Simulation summary

Q: What does r2SCAN give for Pu3ScLi4Se8 in R-3m?
A: The enthalpy of formation is -1.8 eV per atom.